Ba₂ScBiHf₂O₉ in Cmmm by SevenNet-0+D3(BJ) (machine-learned potential) → volume of the unit cell (Z = 2) 427.0 Å³, volume per atom 14.23 Å³
Ag₂PbS₃ in Cmc2₁ by r2SCAN → volume of the conventional unit cell (24 atoms) 611.8 Å³
Sc₂Sb in P4/nmm by r2SCAN+rVV10 → volume of the unit cell (Z = 2) 138.0 Å³, volume per atom 23.00 Å³
W₂MoGe₆ in C222 by PW91 → conventional cell volume (18 atoms) 280.3 Å³, volume per atom 15.57 Å³